First-principles data

| Formula | Symmetry | Case | Functional | Remark | Calculated band gap [eV] | experimental value |
|---|---|---|---|---|---|---|
| tetragonal Cu₄SiP₈ | I4₁/a, tetragonal | - | HSE06 hybrid DFT | - | 1.92 | - |
| triclinic CmBr₄ | P1̄, triclinic | - | HSE06 hybrid DFT | - | 3.16 | - |
| TiSe5 | Cmcm | +1.2% biaxial strain in the (010) plane | HSE06+D3(BJ) | - | 0.00 | - |
| monoclinic Tl₂B₂Se₇ | C2/c, monoclinic | - | HSE06+D3 | - | 2.04 | - |
| rhombohedral ZnO (zinc oxide) | R3m, rhombohedral | - | PBE0 | - | 3.17 | ZnO (phase not stated): band gap = 3.2 eV (near room temperature) |
| monoclinic Ba₈In₈O₁₉ (barium indium oxide) | Cm, monoclinic | - | r2SCAN meta-GGA | - | 1.86 | - |
| V4AuC3 | P63/mmc | - | r2SCAN meta-GGA | - | 0.00 | - |
| rhombohedral Ba₈Rh₃S (barium rhodium sulfide) | R3̄m, rhombohedral | - | r2SCAN+rVV10 | - | 0.00 | - |
| tetragonal intermetallic BaZn | P4/mmm, tetragonal | - | r2SCAN meta-GGA | - | 0.00 | - |
| orthorhombic SnNb₂O₆ (tin niobium oxide) | Pbcn, orthorhombic | - | HSE06 hybrid DFT | - | 3.07 | SnNb2O6 (C2/c): optical gap = 2.3 eV (powder, diffuse reflectance) |
| triclinic C₁₀H₁₀Cl₄CuN₂S | P1̄, triclinic | - | HSE06 hybrid DFT | - | 2.95 | - |
| orthorhombic Mg₃MoN₃ (magnesium molybdenum nitride) | Cmcm, orthorhombic | - | HSE06 hybrid DFT | - | 0.44 | - |
| MnAl6Ga2 | P-62m | - | LDA (VWN) | - | 0.00 | - |
| trigonal RbMgBiBr₆ (rubidium magnesium bismuth bromide) | P312, trigonal | on the lattice of CsMgBiBr6 | r2SCAN0 | - | 5.28 | - |
| orthorhombic SrSO | Imm2, orthorhombic | on the lattice of CaSO | GW (G0W0 from r2SCAN) | - | 3.36 | - |
| orthorhombic PbCO₃ | Pmmn, orthorhombic | at 4 GPa | revTPSS | - | 3.37 | PbCO3 (Pnma) at ambient pressure: band gap = 4.4 eV |
| orthorhombic Ag₂AsOF₅ | Imm2, orthorhombic | - | GW (G0W0 from r2SCAN) | - | 4.81 | - |
| tetragonal K₉Hg₅TlTe₅ (potassium mercury thallium telluride) | I4̄, tetragonal | - | HSE06 hybrid DFT | - | 1.95 | - |
| monoclinic Mn₂N (manganese nitride) | C2/m, monoclinic | - | HSE06 hybrid DFT | - | 0.00 | - |
| tetragonal intermetallic LaY₃Ag₂ | P4/mmm, tetragonal | +3.6% uniaxial strain along [110], other dimensions held | HSE06 hybrid DFT | - | 0.00 | - |
| monoclinic RaYAgS₃ (radium yttrium silver sulfide) | C2/m, monoclinic | - | r2SCAN+rVV10 | - | 1.35 | - |
| tetragonal SeO₂ | P4₂/mbc, tetragonal | - | GAM | - | 3.57 | - |
| monoclinic Sr₂YAgS₄ (strontium yttrium silver sulfide) | P2/m, monoclinic | - | DD-RSH-CAM | - | 2.49 | - |
| monoclinic CsTbP₄O₁₂ | P2₁, monoclinic | - | HSE06 hybrid DFT | 4f levels left out | 7.22 | - |
| trigonal SrGeSeO₆ | P312, trigonal | - | DFT-LDA | - | 2.83 | - |
| hexagonal RbBaSnNbO₆ | P6₃mc, hexagonal | - | DD-r2SCANH with spin-orbit coupling | - | 5.39 | - |
| Rb2InBiBr6 | R3 | - | r2SCAN meta-GGA | - | 1.69 | - |
| tetradymite-type Bi₂Te₂Se | - | -3% uniaxial strain along [1-100] | GW (G0W0 from r2SCAN) | - | 0.73 | Bi2Te2Se (R-3m): band gap = 0.3 eV (n-type) |
| tetragonal Ir₂GaB₂ (iridium gallium boride) | I4/mmm, tetragonal | - | SCAN | - | 0.00 | - |
| rhombohedral In₃Ga₂P₂Sb₃ | R3m, rhombohedral | - | DFT (PBEsol) | - | 0.00 | - |
| tetragonal Na₂SnBrI₃ | I4mm, tetragonal | - | HSE06 hybrid DFT | - | 1.33 | - |
| monoclinic Cd₆S₂Se₃Te | Cm, monoclinic | +0.8% biaxial strain in the (001) plane | DFT-LDA | - | 0.23 | - |